Computed values

formula; space group; method; remark; net moment per formula unit [μB]
Ta2MnCuPt12; I4/mmm; DFT (PBEsol); another spin order may be lower; 4.49
Ca18Mg5PtO24; P1, no. 1; PBE0; -; 0.00
Al8C3N4; R-3m; hybrid DFT (HSE06); -; 0.00
VRuCoGa; F-43m, no. 216; N12; other calculations of this phase find no net moment; 0.98
Ag2Nb3S5F; P63cm, no. 185; r2SCAN+rVV10; -; 0.00
Ni3Pt4Cu; P4/mmm; PBEsol+SOC; another spin order may be lower; 2.81
NpIr2Ge2; I4/mmm; HISS; other calculations of this phase find no net moment; 4.13
CrMo2Fe6Si3; Immm, no. 71; OFR2; another spin order may be lower; 5.67